| compound | space group | functional | interband ε2 (0.5 eV) | interband ε2 (0.75 eV) | interband ε2 (1 eV) | interband ε2 (1.25 eV) | interband ε2 (1.5 eV) | interband ε2 (2 eV) |
|---|---|---|---|---|---|---|---|---|
| tetragonal TiCu2 | I4/mmm | r²SCAN | 16 | 31 | 35 | 32 | 27 | 21 |